DFT results

When Ti$_{8}$SiGeC$_{4}$S$_{2}$ (Imm2, no. 44) (under an applied pressure of 8 GPa) is calculated with PBEsol, the volume is 12.0 Å³/atom.

When KLa$_{2}$NbO$_{6}$ (C2/m, no. 12) (ε$_{biax}$ = -1.5% in the (010) plane) is calculated with PBEsol, the calculated band gap is 3.77 eV.

We ran r2SCAN+rVV10 and r2SCAN on CsTmZnSe3 (Cmcm) and found that its mean longitudinal polar phonon is 21 meV.

When Pd$_{6}$CuSb (P4/mmm, no. 123) is calculated with r2SCAN, the interband ε2 (0.5 eV) is 111, the interband ε2 (0.75 eV) is 62, the interband ε2 (1 eV) is 40, the interband ε2 (1.25 eV) is 30, the interband ε2 (1.5 eV) is 28 and the interband ε2 (2 eV) is 23.

We ran SG4 on Hg$_{2}$SnSiAs$_{4}$ (I$\bar{4}$, no. 82) and found that its lowest optical phonon at the zone centre (negative if imaginary) is 19.11 cm⁻¹.

When Ba$_{5}$AuP$_{2}$O (Cmc2$_{1}$, no. 36) is calculated with r2SCAN+rVV10, the nearest neighbours (Ba–O) is 2.53 Å, the nearest neighbours (Au–P) is 3.09 Å and the nearest neighbours (Ba–P) is 3.15 Å.

We ran r2SCAN on Nb4SnC2Se (P-6m2) and found that its electrons per atom (filled shells, Nb 4d) is 4.1, its band centre from the Fermi level (filled shells, Nb 4d) is -3.62 eV, its electrons per atom (filled shells, Sn 5s) is 1.4, its band centre from the Fermi level (filled shells, Sn 5s) is -7.97 eV, its electrons per atom (filled shells, Sn 5p) is 2.7 and its band centre from the Fermi level (filled shells, Sn 5p) is -3.50 eV.

When Nb$_{3}$S$_{4}$ (C2/m, no. 12) is calculated with r2SCAN+rVV10, the magnetic moment is 0.00 μB/atom.